DFT results

Q: What does r²SCAN+rVV10 give for KBiZnSe3 [P21/m]?
A: The K-site V_zz is -0.33 ×10²¹ V/m², the potassium electric field gradient (EFG) asymmetry parameter is 0.10, the K quadrupolar coupling magnitude is 0.475 MHz, the highest-frequency K NQR line is 0.238 MHz, the Bi-site V_zz is -9.58 ×10²¹ V/m² and the bismuth electric field gradient (EFG) asymmetry parameter is 0.33.

Q: What does TASK give for a Mn substitutional on Co (Mn(Co)) (site 1 of 2) in MgCo [Fd-3m] (substituted fraction x = 1/12) (remark: doubtful)?
A: The net spin magnetisation per cell is 19.82 μ_B.

Q: What does r²SCAN+rVV10 give for the 121Sb Mössbauer spectrum of Sr2Pt2Sb [Immm]?
A: The antimony isomer shift referenced to InSb is 1.43 mm/s, the signed quadrupole coupling constant (QCC) of Sb is 8.58 mm/s, the Sb-site V_zz is -19.6 ×10²¹ V/m² and the antimony electric field gradient (EFG) asymmetry parameter is 0.17.

Task: estimate the GGA-PBEsol result for Pb7SnS6Se2 [C2/m] (-1.5% biaxial strain in the (100) plane, other dimensions held).
Answer: energy relative to the unstrained structure 4.498 meV/atom and average in-plane stress (tensile positive) -1.895 GPa

Task: estimate the r²SCAN result for K2MgV2O7 [P42/mnm].
Answer: mean Bader charge on potassium atoms 0.88 e, mean Bader charge on magnesium atoms 1.76 e, mean Bader charge on vanadium atoms 2.25 e and mean Bader charge on oxygen atoms -1.15 e

Q: What does r²SCAN+rVV10 give for RbN3(101) [I4/mcm] covered by CaO2(001) [I4/mmm], coincidence cell 2?
A: The work of separation (WoS) is 0.345 J/m², the closest atomic contact across the interface is 2.55 angstrom and the interfacial dipole energy is 1.06 eV.

Q: What does HSE give for a Zn substitutional on Rh (Zn(Rh)) (12-fold site) in Rh2Al5 [P63/mmc] (substituted fraction x = 1/8) (remark: doubtful: it includes the strain energy of another functional's geometry)?
A: The ΔE_sub is 4.1 eV.

Task: estimate the SevenNet-l3i5 (machine-learned potential) result for a 2D slab of TiS2 (under an in-plane biaxial strain of +2%).
Answer: energy relative to the unstrained structure 7.255 meV/atom and average in-plane stress (tensile positive) 1.653 N/m

Task: estimate the r²SCAN result for BaAg5In [I-4m2].
Answer: V/N 22 Å³/atom

Task: estimate the r²SCAN result for ordered BaZr0.5Ti0.5O3 [Fm-3m].
Answer: shortest Ti–O bond length 1.99 angstrom, shortest Zr–O bond length 2.11 angstrom and shortest Ba–O bond length 2.90 angstrom

Task: estimate the r²SCAN result for BaMg2Ir2 [I4/mmm].
Answer: modulus of elasticity in shear 35.4 GPa, Young's modulus 91.8 GPa, Poisson's coefficient ν 0.30, D_calc 8.56 g/cm^3, bulk modulus B 74.2 GPa and Ranganathan–Ostoja-Starzewski anisotropy index 0.18

Task: estimate the HSE result for RaCeCl4 [C2/c].
Answer: maximum absolute local magnetic moment on Ce (atomic-sphere integration) 1.03 μ_B